crystal, case, method, remark, result
amorphous LaAlO3, "V on Al's site, mean over sites", HSE06, this method failed its lab check; a learned potential made the glass, effective Hubbard correlation energy U of the defect in the +1 charge state 1.14 eV; effective Hubbard correlation energy U of the defect in the 0 charge state 1.55 eV
a-Hf0.1818Si0.1818N0.1818O0.4545, "holes trapped by the film itself, average over sites", HSE06, this method failed its lab check in oxides; a learned potential made the glass, effective Hubbard correlation energy U of the defect in the +1 charge state -0.02 eV